Simulation summary

- rutile (TiO₂), Al(Ti)-Nb(Ti) associate: hybrid DFT (HSE06) (remark: sensitive to the host's soft mode; shallow levels aren't counted) maximum stable defect charge q 2 e, lowest stable q -1 e
- zinc-blende InP, N(P)-Sn(In) associate: hybrid DFT (HSE06) (remark: shallow levels aren't counted) maximum stable defect charge q 1 e, lowest stable q 0 e
- rutile SnO₂ (space group P4₂/mnm), Ga(Sn)-N(O) associate: hybrid DFT (HSE06) (remark: Ga_Sn–N_O(+4) may not be converged; shallow levels aren't counted) maximum stable defect charge q 4 e
- InGaZnO₄ (space group P2/m), Mg(Zn)-V(Zn) associate, ordered alloy structure: hybrid DFT (HSE06) (remark: the host may rearrange around Mg_Zn–v_Zn(+1); a lower state of Mg_Zn–v_Zn(+1) may be missing; shallow levels aren't counted) maximum stable defect charge q 1 e